Calculated properties

When Rb2CaPu3O12 (space group C2) is calculated with HSE06, the calculated least direct gap is 2.66 eV.
When tetragonal Fe7Ni (space group I4/mmm) is calculated with r2SCAN, the elastic constant C13 is 149.4 GPa, the elastic constant C33 is 259.2 GPa, the elastic constant C44 is 116.0 GPa, the largest spin moment on one atom is 2.902 μB, the orbital moment of the most magnetic element is 0.041 μB and the Poisson's ratio (Hill average) is 0.302.
When orthorhombic YTiS3 (space group Pnma) is calculated with r2SCAN, the shear modulus is 42.9 GPa, the Young's modulus is 110 GPa, the Poisson ratio is 0.29, the density is 3.90 g/cm³, the hydrostatic bulk modulus is 84.9 GPa and the universal anisotropy index is 0.54.
We ran r2SCAN on orthorhombic Ca2CuGa3 (space group Pmm2) and found that its interband ε2 (0.5 eV) is 20, its interband ε2 (0.75 eV) is 25, its interband ε2 (1 eV) is 27, its interband ε2 (1.25 eV) is 11, its interband ε2 (1.5 eV) is 13 and its interband ε2 (2 eV) is 21.